Task: estimate the r2SCAN+rVV10 result for VMnSe4 in P2/m.
Answer: formation energy -0.8 eV per atom

Task: estimate the r2SCAN result for Co4LaSi in Cmmm.
Answer: atomic volume 15 A^3/atom